Computed values

With r²SCAN+rVV10, we obtain for Sr2P2Se6 (R-3) (remark: has imaginary modes) a frequency of the most unstable phonon mode of -14 1/cm and a phonon cutoff frequency of 497 1/cm.

Calculations on Rb3Nb2Br9 (P6_3/mmc) with r²SCAN+rVV10 (remark: has imaginary modes) yield a frequency of the most unstable phonon mode of -20 1/cm and a phonon cutoff frequency of 290 1/cm.

Calculations on Ag4IBr2Cl (I-42m) with r²SCAN+rVV10 (remark: has imaginary modes) yield a frequency of the most unstable phonon mode of -13 1/cm, a phonon cutoff frequency of 202 1/cm and a maximum ω_LO(Γ) of 202 1/cm.

Calculations on K2MnF4 (I4/mmm) with r²SCAN+U (remark: has imaginary modes) yield a frequency of the most unstable phonon mode of -24 1/cm, a phonon cutoff frequency of 506 1/cm and a maximum ω_LO(Γ) of 492 1/cm.

Calculations on CaGa2SiO6 (C2/c) with DFT (r2SCAN) (remark: has imaginary modes) yield a frequency of the most unstable phonon mode of -23 1/cm, a phonon cutoff frequency of 1109 1/cm and a maximum ω_LO(Γ) of 1109 1/cm.

With DFT (r2SCAN), we obtain for Gd2Ti2O7 (Cmc2_1) (remark: has imaginary modes) a frequency of the most unstable phonon mode of -77 1/cm, a phonon cutoff frequency of 885 1/cm and a maximum ω_LO(Γ) of 885 1/cm.

Calculations on Ge2SbO6 (C2/c) with DFT (r2SCAN) (remark: has imaginary modes) yield a frequency of the most unstable phonon mode of -497 1/cm.

Calculations on Ag2(O2)F3 (P-1) with DFT (r2SCAN) (remark: has imaginary modes) yield a frequency of the most unstable phonon mode of -103 1/cm.

With DFT (r2SCAN), we obtain for BaSr2RuO5 (Immm) (remark: has imaginary modes) a frequency of the most unstable phonon mode of -55 1/cm.

With DFT (r2SCAN), we obtain for Li2RhF6 (P4_2/mnm) (remark: has imaginary modes) a frequency of the most unstable phonon mode of -483 1/cm.

Calculations on GaSbF6 (C2/m) with DFT (r2SCAN) (remark: has imaginary modes) yield a frequency of the most unstable phonon mode of -96 1/cm and a phonon cutoff frequency of 595 1/cm.

Calculations on K3AlF6 (Fm-3m) with DFT (r2SCAN) (remark: has imaginary modes) yield a frequency of the most unstable phonon mode of -83 1/cm, a phonon cutoff frequency of 668 1/cm and a maximum ω_LO(Γ) of 668 1/cm.